Computed values

1. TaCoTe₂ (P2₁/c, #14), at 4.5 GPa: r²SCAN+D3(BJ) longest distance from Co to its first shell of neighbours 2.847 Å, change in volume -8.226 %